Computed values

Formula	Symmetry	Theory	Remark	Result
Mn3TiN3	Pm-3m	r²SCAN	-	largest atom-resolved magnetic moment 3.33 μB; spontaneous magnetization 0.52 T; spin polarization ratio at the Fermi energy (absolute value) 34 %; ferromagnetic stabilization energy relative to the lowest competing magnetic order -80 meV per magnetic atom
Fe8Co2Ge	No. 12	r²SCAN	-	largest atom-resolved magnetic moment 2.86 μB; spontaneous magnetization 2.24 T; spin polarization ratio at the Fermi energy (absolute value) 34 %; ferromagnetic stabilization energy relative to the lowest competing magnetic order 62 meV per magnetic atom
LiYMn3O8	Cm	r2SCAN+U	the magnetic order is undecided	largest atom-resolved magnetic moment 2.61 μB; spontaneous magnetization 0.73 T; ferromagnetic stabilization energy relative to the lowest competing magnetic order 0.0 meV per magnetic atom
BaNi3V2O8(OH)2	R-3m	r2SCAN+U	-	largest atom-resolved magnetic moment 1.67 μB; spontaneous magnetization 0.00 T; ferromagnetic stabilization energy relative to the lowest competing magnetic order -1 meV per magnetic atom
GaV2O4	No. 109	r2SCAN+U	-	largest atom-resolved magnetic moment 1.82 μB; spontaneous magnetization 0.00 T
Li7W5O16	No. 8	r²SCAN	the magnetic order is undecided	largest atom-resolved magnetic moment 0.16 μB; spin polarization ratio at the Fermi energy (absolute value) 13 %
GaRuNbO6	No. 2	r²SCAN	-	largest atom-resolved magnetic moment 1.00 μB; spontaneous magnetization 0.01 T; spin polarization ratio at the Fermi energy (absolute value) 41 %
KFe4Sb12	No. 204	r²SCAN	-	largest atom-resolved magnetic moment 1.68 μB; spontaneous magnetization 0.00 T; spin polarization ratio at the Fermi energy (absolute value) 0.00 %; ferromagnetic stabilization energy relative to the lowest competing magnetic order -53 meV per magnetic atom
Mg2VO3	No. 72	r2SCAN+U	-	largest atom-resolved magnetic moment 2.17 μB; spontaneous magnetization 0.00 T; ferromagnetic stabilization energy relative to the lowest competing magnetic order -212 meV per magnetic atom
Zn8Sc6Ti6N9	No. 147	r²SCAN	-	largest atom-resolved magnetic moment 0.44 μB; spontaneous magnetization 0.06 T; spin polarization ratio at the Fermi energy (absolute value) 28 %; ferromagnetic stabilization energy relative to the lowest competing magnetic order 8 meV per magnetic atom
LaMnInO5	No. 55	r2SCAN+U	the magnetic order is undecided	largest atom-resolved magnetic moment 2.65 μB; spontaneous magnetization 0.34 T; ferromagnetic stabilization energy relative to the lowest competing magnetic order 0.0 meV per magnetic atom
TiVSb4	No. 124	r²SCAN	-	largest atom-resolved magnetic moment 1.81 μB; spontaneous magnetization 0.00 T; spin polarization ratio at the Fermi energy (absolute value) 0.00 %; ferromagnetic stabilization energy relative to the lowest competing magnetic order -134 meV per magnetic atom
Ca2MnAl3	P63/mmc	r²SCAN	-	largest atom-resolved magnetic moment 3.79 μB; spontaneous magnetization 0.00 T; spin polarization ratio at the Fermi energy (absolute value) 0.00 %; ferromagnetic stabilization energy relative to the lowest competing magnetic order -10 meV per magnetic atom
Sc2MoFe3	No. 194	r²SCAN	-	largest atom-resolved magnetic moment 2.37 μB; spontaneous magnetization 0.00 T; spin polarization ratio at the Fermi energy (absolute value) 0.00 %; ferromagnetic stabilization energy relative to the lowest competing magnetic order -59 meV per magnetic atom
K2Ru2O3(PO4)2	No. 155	HSE06	-	largest atom-resolved magnetic moment 1.31 μB; spontaneous magnetization 0.00 T
YBiCoO6	P-1	r2SCAN+U+rVV10	-	largest atom-resolved magnetic moment 0.55 μB; spontaneous magnetization 0.00 T; ferromagnetic stabilization energy relative to the lowest competing magnetic order -29 meV per magnetic atom